Within r²SCAN, the (100) surface of B19 VPt [Pmma] (ending in VPt over VPt) is found to have a sphere-integrated magnetic moment of the topmost vanadium atoms of 1.91 μ_B.
The Sr 3d5/2 core level of Sr3GeO [Pnma] was studied in HSE, where its E_B measured from E_VBM equals 132.34 eV.